Calculated properties

* triclinic VPtO3 (space group P-1, No. 2): Boltzmann equation in r²SCAN+U (remark: without scattering by spins) ratio of maximum to minimum directional lattice thermal conductivity at room temperature from the Boltzmann transport equation with r2SCAN+U 2.47, lowest directional κL at room temperature (r2SCAN+U, phonon BTE) 4.63 W/(m K), Tr(κph)/3 at room temperature from the phonon Boltzmann equation at the r2SCAN+U level 8.61 W/(m K)